- Sn4Fe4Zr3 (space group Pnma): r²SCAN states at Fermi level with spin-orbit coupling 0.47 per eV per atom